Calculated properties

| Crystal | Space group | System | Method | Remark | Result |
|---|---|---|---|---|---|
| Y5ScAl6 | #71 | - | DFT (r2SCAN) | - | EFG Vzz (Sc) -0.43 ×10²¹ V/m²; asymmetry parameter of the electric field gradient at Sc 0.10; absolute value of eQV_zz/h at the scandium nucleus 2.26 MHz; highest zero-field quadrupole resonance frequency of the Sc nuclei 0.485 MHz |
| B19 MoIr(101) | - | - | DFT (r2SCAN) | - | workfunction 4.42 eV |
| PrGdH2Br4 | #187 | - | r2SCAN+rVV10 | - | formation energy per atom -1.74 eV atom⁻¹ |
| In4Sn3O12(01-1)/ScN(100) junction | - | - | r2SCAN+rVV10 with HSE06 band edges | - | valence band offset Ev(In4Sn3O12) − Ev(ScN) -2.75 eV; conduction band offset Ec(In4Sn3O12) − Ec(ScN) -0.89 eV |
| CsMn4Cl9 | #88 | - | r2SCAN+U+rVV10 | - | average on-site IFC (Cs) 20 N/m; average on-site IFC (Mn) 90 N/m; average on-site IFC (Cl) 67 N/m |
| CN | #58 | - | WC | - | θD from elastic constants 1724 K |
| HfTi2 | #63 | - | DFT (r2SCAN) | - | 400–700 nm absorption cross section per volume of a sphere in water in the small-particle limit 12 μm²/μm³; 700–1350 nm absorption cross section per volume of a sphere in water in the small-particle limit 4.1 μm²/μm³ |
| InSe3 | #1 | - | HSE06 with spin–orbit coupling | - | intrinsic electron or hole concentration at 900 K 3.2e+16 cm⁻³ |
| BaSrInWO6 | #15 | - | r2SCAN+U | - | bulk-to-shear modulus ratio 2.37; longitudinal elastic wave velocity (vl) 5.76 km/s; transverse wave speed cT 3.00 km/s; average elastic wave velocity vm 3.35 km/s; Debye temp. 416 K; lower limit of lattice thermal conductivity 1.1 W/mK |
| Na2Al2ZrS6 | #12 | - | DFT (r2SCAN) | - | formation energy per atom -1.48 eV atom⁻¹ |
| Ce2AmBi3 | P-3m1 | - | r2SCAN+rVV10 | - | n(Bi 6s) per atom summed over filled states 1.6; mean energy of the filled bismuth 6s states measured from the Fermi level -10.04 eV; n(Bi 6p) per atom summed over filled states 3.6; mean energy of the filled bismuth 6p states measured from the Fermi level -1.50 eV |
| HgZr2Br4 | #12 | - | r2SCAN+rVV10 | - | shortest Zr–Br distance 2.75 Å; nearest-neighbour Hg–Hg distance 3.46 Å |
| P42/nmc HfO2(100) on Ia-3 Y2O3(110) | - | - | r2SCAN+rVV10 with HSE06 band edges | - | valence band offset Ev(HfO2) − Ev(Y2O3) 0.41 eV; conduction band offset Ec(HfO2) − Ec(Y2O3) 1.04 eV |
| Ce2PuO4Se | P4/mmm | - | hybrid DFT (HSE06) | - | computed min. direct gap 1.41 eV |
| Bi2S1.125Se1.875 | #1 | chemically disordered alloy | r2SCAN+rVV10 | The cell didn't keep the structure that is given, since its atoms moved up to 1.1 Å from their sites, so its values are those of a distorted form; The semilocal gap was 0.17 eV narrower at other k-points than at the end members' valleys, so the gap is too wide by about that | formation energy per atom -0.43 eV atom⁻¹ |
| Ba3Pt8Ga | #160 | - | DFT (r2SCAN) | - | 400–700 nm absorption cross section per volume of a sphere in water in the small-particle limit 14 μm²/μm³; 700–1350 nm absorption cross section per volume of a sphere in water in the small-particle limit 4.7 μm²/μm³ |
| CoPd4Ni2Ag | #99 | cell parameters taken from CoPd4Ni2Cu | DFT (r2SCAN) | - | net spin moment 0.60 μB per atom |
| Ba2FeTaO6 | #123 | -1.6% equibiaxial strain in (001) | GAM | not the ground state | volume 13.9 Å³ per atom |
| ordered Mg0.2Cd0.8S | #160 | conduction electrons | HSE06 with spin–orbit coupling | - | absolute Seebeck coefficient S(T = 600 K) at doping level N = 1e+18 cm⁻³ -376 uV/K; absolute Seebeck coefficient S(T = 600 K) at doping level N = 1e+19 cm⁻³ -189 uV/K; absolute Seebeck coefficient S(T = 600 K) at doping level N = 1e+20 cm⁻³ -56 uV/K |
| Au13Zn3 | P4mm | - | DFT (r2SCAN) | - | n(Au 5d) per atom summed over filled states 9.8; mean energy of the filled gold 5d states measured from the Fermi level -4.58 eV; n(Zn 3d) per atom summed over filled states 10; mean energy of the filled zinc 3d states measured from the Fermi level -7.77 eV |
| CaSc2Se4 | P2/m | holes | r2SCAN with spin–orbit coupling | The undoped crystal's own electrons and holes change the coefficient by 10 μV/K or more up to 10¹⁸ per cm³ at 900 K, and the second set's often at heavier doping and lower temperature too. Those values hang on the gap, and on giving electrons and holes the same relaxation time. r2SCAN usually makes a gap too narrow. HSE06 gives these bands a gap of 1.42 eV | absolute Seebeck coefficient S(T = 300 K) at doping level N = 1e+18 cm⁻³ 405 uV/K; absolute Seebeck coefficient S(T = 300 K) at doping level N = 1e+19 cm⁻³ 217 uV/K; absolute Seebeck coefficient S(T = 300 K) at doping level N = 1e+20 cm⁻³ 85 uV/K; absolute Seebeck coefficient S(T = 300 K) at doping level N = 1e+21 cm⁻³ 33 uV/K |
| Li2HfAl9 | #123 | - | DFT (r2SCAN) | - | volume 16.2 Å³ per atom |
| HgBeP | #194 | - | hybrid DFT (HSE06) | - | computed electronic band gap 0.00 eV |
| ordered CdSe0.25S0.75 | #31 | Li replacing Cd, 2a site at (0, 0.16, 0) | r2SCAN+rVV10 with HSE06 band edges | further charges may be stable | 300 K emission peak width (FWHM) for capture of a CBM electron by the 0 charge state 0.43 eV |
| CaGd2O4 | #62 | - | DFT (r2SCAN) | - | paramagnetic Curie temperature θp -20 K |
| PrCrGe3 | #194 | - | DFT (r2SCAN) | - | G 52.7 GPa; tensile modulus 130 GPa; ν 0.23; mass density 7.00 g/cm^3; bulk modulus −V(∂P/∂V) 79.4 GPa; universal anisotropy 0.22 |
| Cu2CdGeSeS3 | Cm | self-trapped electron | DFT (r2SCAN) | no self-trapped carrier was found | self-trapping energy 0.00 eV |
| BaSrPt | #12 | - | r2SCAN+rVV10 | - | G 7.4 GPa; tensile modulus 19.6 GPa; ν 0.32; mass density 5.63 g/cm^3; bulk modulus −V(∂P/∂V) 17.6 GPa; universal anisotropy 3.2 |
| SrCeH4 | #123 | - | DFT-PBEsol | - | net spin moment 0.00 μB per atom |
| Zr4InC2S | P-6m2 | - | DFT (r2SCAN) | - | plasma frequency 2.99 eV; Fermi-surface rms average of vF 5.30 ×10⁵ m/s; interconnect figure of merit ρλ 29.6 ×10⁻¹⁶ Ω m²; ħω_p,min 1.85 eV; highest plasma frequency ωp in any direction 3.42 eV; ρλ product along the best axis 22.8 ×10⁻¹⁶ Ω m² |
| Ba2Pd5Sn3 | Ibam | - | DFT (r2SCAN) | - | average Bader charge of Ba 1.30 e; average Bader charge of Pd -0.67 e; average Bader charge of Sn 0.25 e |
| Cs4CdGa12Sb6P4 | #148 | - | DFT (r2SCAN) | - | mass density 5.43 g/cm^3; energy above the lowest-energy combination of other phases 45 meV atom⁻¹; E_coh 2.84 eV atom⁻¹ |